Simulation summary

Task: estimate the DFT (r2SCAN) result for NdC6N9 [Cmcm].
Answer: average volume of neodymium atoms by Bader partitioning 16.5 Å^3, average volume of carbon atoms by Bader partitioning 7.2 Å^3 and average volume of nitrogen atoms by Bader partitioning 18.3 Å^3

Task: estimate the DFT (r2SCAN) result for Ta2Ni2Ir [P4/mbm].
Answer: average volume of tantalum atoms by Bader partitioning 12.5 Å^3, average volume of nickel atoms by Bader partitioning 12.5 Å^3 and average volume of iridium atoms by Bader partitioning 19.8 Å^3

Task: estimate the r²SCAN+rVV10 result for La8GeBi3Te4 [R-3m].
Answer: average volume of lanthanum atoms by Bader partitioning 24.9 Å^3, average volume of germanium atoms by Bader partitioning 39.5 Å^3, average volume of bismuth atoms by Bader partitioning 45.4 Å^3 and average volume of tellurium atoms by Bader partitioning 44.2 Å^3

Task: estimate the DFT (r2SCAN) result for Hf2MoZn2 [Cmmm].
Answer: average volume of hafnium atoms by Bader partitioning 15.5 Å^3, average volume of molybdenum atoms by Bader partitioning 21.8 Å^3 and average volume of zinc atoms by Bader partitioning 17.9 Å^3

Q: What does DFT (r2SCAN) give for Pd6CuAl5 [Immm]?
A: The average volume of palladium atoms by Bader partitioning is 20.7 Å^3, the average volume of copper atoms by Bader partitioning is 11.7 Å^3 and the average volume of aluminum atoms by Bader partitioning is 6.5 Å^3.

Q: What does DFT (r2SCAN) give for SrRhZn2Ga [P4/mmm]?
A: The average volume of strontium atoms by Bader partitioning is 20.9 Å^3, the average volume of rhodium atoms by Bader partitioning is 23.1 Å^3, the average volume of zinc atoms by Bader partitioning is 21.3 Å^3 and the average volume of gallium atoms by Bader partitioning is 23.0 Å^3.

Task: estimate the r²SCAN+rVV10 result for Cs4TeClF [P2_1/m].
Answer: average volume of cesium atoms by Bader partitioning 39.3 Å^3, average volume of tellurium atoms by Bader partitioning 62.7 Å^3, average volume of chlorine atoms by Bader partitioning 41.0 Å^3 and average volume of fluorine atoms by Bader partitioning 17.9 Å^3

Task: estimate the r²SCAN+rVV10 result for Ba2BiSb2 [Immm].
Answer: average volume of barium atoms by Bader partitioning 29.6 Å^3, average volume of bismuth atoms by Bader partitioning 40.4 Å^3 and average volume of antimony atoms by Bader partitioning 41.6 Å^3

Task: estimate the DFT (r2SCAN) result for Ba2AuGe3 [P-6m2].
Answer: average volume of barium atoms by Bader partitioning 28.4 Å^3, average volume of gold atoms by Bader partitioning 30.0 Å^3 and average volume of germanium atoms by Bader partitioning 27.9 Å^3

Task: estimate the DFT (r2SCAN) result for Ca2Ir4PtB4 [Fmmm].
Answer: average volume of calcium atoms by Bader partitioning 12.6 Å^3, average volume of iridium atoms by Bader partitioning 18.9 Å^3, average volume of platinum atoms by Bader partitioning 20.7 Å^3 and average volume of boron atoms by Bader partitioning 8.0 Å^3

Q: What does DFT (r2SCAN) give for K2Na2IrO4 [P2_1/c]?
A: The average volume of potassium atoms by Bader partitioning is 19.7 Å^3, the average volume of sodium atoms by Bader partitioning is 8.2 Å^3, the average volume of iridium atoms by Bader partitioning is 22.1 Å^3 and the average volume of oxygen atoms by Bader partitioning is 16.1 Å^3.

Task: estimate the DFT (r2SCAN) result for LaSb3O9 [Cmcm].
Answer: average volume of lanthanum atoms by Bader partitioning 20.6 Å^3, average volume of antimony atoms by Bader partitioning 8.9 Å^3 and average volume of oxygen atoms by Bader partitioning 13.9 Å^3